formula, symmetry, theory, remark, result
CoPt₇, Fm3̄m, PET-OMat-S (machine-learned potential), -, unit cell volume (32 atoms) 485.3 Å³; volume per atom 15.17 Å³
PrNi, Cmcm, r2SCAN+D3, -, volume of the unit cell 174.2 Å³; number of atoms in the cell 8
1T-titanium diselenide, -, PBE+D3(BJ), -, unit cell volume (Z = 1) 61.51 Å³; volume per atom 20.50 Å³
C₅H₅ClN₄, Cmce, r2SCAN+rVV10, -, volume of the unit cell (120 atoms) 1314 Å³
nitrogen dioxide, Im3̄, HSE06+D3, doubtful: two programs disagree under rVV10, cell volume V 480.7 Å³; number of formula units Z 12
FeCoNi₃, Cmcm, r²SCAN, -, cell volume 216.3 Å³; number of formula units Z 4
TaVN, P4/nmm, r²SCAN, -, volume of the conventional unit cell (6 atoms) 69.18 Å³
La₄AlSbSeS, P1̄, HSE, -, volume of the unit cell (16 atoms) 484.7 Å³; volume per atom 30.29 Å³
ZnHfN₂, P6₃mc, r2SCAN+rVV10, -, cell volume (8 atoms) 95.76 Å³
KH₂AsO₂, Imm2, HSE, -, unit cell volume 190.1 Å³; number of formula units Z 2
TiRu₃O₈, Immm, r²SCAN, -, unit cell volume 253.4 Å³; number of formula units Z 2
InAl4PAs4, R3m, DFT-LDA, -, volume of the unit cell (hexagonal axes) 693.0 Å³; number of atoms in the cell 30
GaZrSe₃, P3̄m1, r2SCAN+rVV10, -, unit cell volume (Z = 2) 251.1 Å³
ScHf2N3, P63mc, r²SCAN, -, unit cell volume 138.0 Å³; number of atoms in the cell 12
KBaB₅O₉, P2₁/c, DFT-LDA, -, unit-cell volume 752.6 Å³; number of formula units Z 4
TiGe₃O₈, Immm, r²SCAN, -, cell volume 230.5 Å³; number of formula units Z 2